DFT results

In₃GaAl₂P₂As₄ (space group P1) was studied in PET-MAD-S 1.6 (machine-learned potential), where its cell volume V (Z = 1) equals 295.2 Å³. Within GFN1-xTB (tight binding), AlGa₃P₄ (space group P4̄3m) is found to have a volume of the conventional unit cell of 177.8 Å³ and a number of formula units Z of 1. Within HSE, AgMgGaTe₃ (space group C222₁) is found to have a unit cell volume (24 atoms) of 763.0 Å³ and a volume per atom of 31.79 Å³. Within GGA-PBE, ScInO₃ (space group R32) is found to have a cell volume V (hexagonal axes, 30 atoms) of 380.9 Å³. NaTl3Tc2O8 (space group C2/m) was studied in r²SCAN, where its volume of the unit cell equals 492.8 Å³ and its number of atoms in the cell equals 28. Ba2AuAs (space group Fm-3m) was studied in BEEF-vdW, where its unit-cell volume (Z = 4) equals 526.2 Å³. AgHgGaSe₃ (space group C222₁) was studied in r²SCAN+rVV10, where its cell volume V equals 607.7 Å³ and its number of formula units Z equals 4. Within SevenNet-l3i5 (machine-learned potential), Sn₂GeC (space group P3m1) is found to have a unit cell volume (Z = 1) of 91.32 Å³ and a volume per atom of 22.83 Å³. Al2B2N3Sb (space group Amm2) was studied in GGA-PBE, where its volume of the conventional unit cell equals 232.6 Å³, its number of atoms in the cell equals 16 and its volume per atom equals 14.54 Å³. Within HSE, MnRu2Sn (space group Fm-3m) (remark: not the ground state) is found to have a unit-cell volume (Z = 4) of 240.3 Å³. CsScGeBr₆ (space group P312) was studied in GGA-PBEsol, where its conventional cell volume (Z = 1) equals 341.7 Å³. Ru₂PtNiAl₄ (space group P4mm) was studied in DFT-LDA, where its cell volume V equals 102.8 Å³, its number of atoms in the cell equals 8 and its volume per atom equals 12.86 Å³. Within GGA-PBEsol, Rb₂KTlI₄ (space group P2/m) is found to have a unit cell volume of 361.3 Å³ and a number of formula units Z of 1. K2NiF4-type Ca₂SiO₄ was studied in PET-OMat-S+D3(BJ) (machine-learned potential), where its unit cell volume (14 atoms) equals 148.8 Å³. BaSe₃ (space group P4̄2₁m) was studied in PET-OMAD-S (machine-learned potential), where its cell volume (8 atoms) equals 217.0 Å³ and its volume per atom equals 27.12 Å³. Within PET-OMat-S (machine-learned potential), Ba4Ca8AlPb3 (space group Cm) is found to have a cell volume of 1300 Å³ and a number of atoms in the cell of 32. Within HSEsol, Mg11Hg4GeTe16 (space group P1) is found to have a cell volume V (32 atoms) of 1054 Å³. Y₂CS (space group R3m) was studied in PET-OMAD-S (machine-learned potential), where its cell volume (hexagonal axes) equals 221.8 Å³, its number of formula units Z equals 3 and its volume per atom equals 18.48 Å³. Within GGA-PBEsol, SrZrC4 (space group C2/m) is found to have a unit cell volume of 164.5 Å³, a number of atoms in the cell of 12 and a volume per atom of 13.71 Å³. Within AM05, GeTiN2O (space group I4mm) is found to have a unit cell volume of 138.7 Å³, a number of atoms in the cell of 10 and a volume per atom of 13.87 Å³. Within GGA-PBEsol, RbSmS2 (space group R-3m) is found to have a unit cell volume (hexagonal axes) of 333.3 Å³ and a number of formula units Z of 3. Within r²SCAN, AgCaO₂ (space group C2/m) is found to have a unit cell volume of 109.7 Å³ and a number of formula units Z of 2. Ga2Al2Se3S3 (space group Cm) was studied in GGA-PBEsol, where its conventional cell volume equals 407.1 Å³ and its number of atoms in the cell equals 20. HfSiC2 (space group P63mc) was studied in GGA-PBEsol, where its cell volume equals 103.5 Å³, its number of atoms in the cell equals 8 and its volume per atom equals 12.94 Å³. K4HgP2 (space group R-3m) was studied in PET-MAD-S 1.6 (machine-learned potential), where its unit cell volume (hexagonal axes, Z = 3) equals 744.5 Å³ and its volume per atom equals 35.45 Å³. AlNb₂W₃ (space group P4/mmm) was studied in HISS, where its volume of the conventional unit cell equals 97.48 Å³ and its number of formula units Z equals 1. Ra₂BaAg₃P₃ (space group P6̄2m) was studied in r²SCAN, where its unit cell volume equals 245.7 Å³, its number of atoms in the cell equals 9 and its volume per atom equals 27.30 Å³. TaTi₂Mo₅ (space group I4/mmm) was studied in GGA-PBEsol, where its unit cell volume (Z = 2) equals 248.3 Å³ and its volume per atom equals 15.52 Å³. Fe₃ZnB₂ (space group C2/m) was studied in r²SCAN, where its unit cell volume (Z = 4) equals 231.1 Å³. Within r²SCAN+D3(BJ), CdSiN₂ (space group P6̄m2) is found to have a cell volume of 56.86 Å³ and a number of formula units Z of 1. Within r²SCAN, Hf₅C₃Te (space group P6̄2m) is found to have a cell volume (Z = 4) of 571.7 Å³. CeSi (space group I4₁/amd) was studied in r²SCAN, where its cell volume (Z = 8) equals 389.8 Å³.